DFT results

We ran r²SCAN on ScSnNbO6 (P42nm) (at 300 K) and found that its median free path (heat carriers) is 43 nm, its median speed (heat carriers) is 3.9 km/s and its median lifetime (heat carriers) is 11 ps.
When CoNa₂Se₂ (Ibam, No. 72) (at 300 K) is calculated with r²SCAN, the median free path (heat carriers) is 17 nm, the median speed (heat carriers) is 1.7 km/s and the median lifetime (heat carriers) is 8.5 ps.
When tarbuttite (HO₅PZn₂) (at 300 K) is calculated with r²SCAN, the median free path (heat carriers) is 36 nm, the median speed (heat carriers) is 2.7 km/s and the median lifetime (heat carriers) is 9.7 ps.
We ran r²SCAN on Ru2ZrGe (Fm-3m) (at 600 K) and found that its median free path (heat carriers) is 11 nm, its median speed (heat carriers) is 2.7 km/s and its median lifetime (heat carriers) is 4.6 ps.